Crystal & Symmetry & Functional & Remark & Result \\
\hline
monoclinic BaLa$_5$In$_6$ & No. 10 & DFT (r2SCAN) & - & conventional cell volume 380.9 Å³; number of atoms in the cell 12 \\
trigonal Sc$_2$Ge$_2$O$_5$ & No. 164 & rev-vdW-DF2 & - & unit cell volume (9 atoms) 117.8 Å³ \\
tetragonal HgGaAlSe$_4$ & No. 82 & DFT (r2SCAN) & - & cell volume V (Z = 2) 366.1 Å³ \\
tetragonal Sc$_4$ZrLi$_5$ & No. 123 & BEEF-vdW & - & cell volume 205.3 Å³; number of atoms in the cell 10 \\
ZrCo2Ag & P3 & DFT (r2SCAN) & - & volume of the unit cell 1066 Å³; number of formula units Z 18 \\
monoclinic Ag$_2$HgSiSeS$_3$ & No. 8 & DFT (r2SCAN) & - & unit-cell volume (Z = 2) 370.1 Å³ \\
monoclinic Mn$_2$Zn$_5$ & No. 15 & DFT (r2SCAN) & - & cell volume V 395.6 Å³; number of atoms in the cell 28 \\
rhombohedral SrSb$_2$SnO$_6$ & No. 146 & DFT (LDA) & doubtful: it relaxed to a cell whose proportions differ from the given one's by over 8% & volume of the unit cell (hexagonal axes, Z = 3) 444.0 Å³; volume per atom 14.80 Å³ \\
tetragonal Mg$_2$Co$_2$Ge & No. 127 & DFT (r2SCAN) & - & volume of the unit cell (Z = 2) 150.7 Å³; volume per atom 15.07 Å³ \\
tetragonal CsAuO & No. 139 & SevenNet-l3i5 (machine-learned potential) & - & unit-cell volume 683.7 Å³; number of atoms in the cell 24 \\
orthorhombic PbSn$_3$Te$_2$Se$_2$ & No. 65 & DFT (LDA) & - & cell volume (16 atoms) 455.3 Å³; volume per atom 28.46 Å³ \\
Pd5Pt3 & I4/mmm & DFT (PBEsol) & - & unit cell volume 234.8 Å³; number of atoms in the cell 16 \\
tetragonal Mg$_2$PdAg & No. 123 & DFT (r2SCAN) & - & conventional cell volume 67.29 Å³; number of atoms in the cell 4; volume per atom 16.82 Å³ \\
SnSi3 & P3m1 & DFT (PBEsol) & - & unit cell volume (4 atoms) 93.14 Å³ \\
hexagonal BaTa$_2$O$_6$ & No. 193 & DFT (r2SCAN) & - & unit cell volume 281.3 Å³; number of atoms in the cell 18 \\
RaLaCoMnO6 & P-1 & r2SCAN+U & - & unit cell volume (Z = 2) 251.2 Å³ \\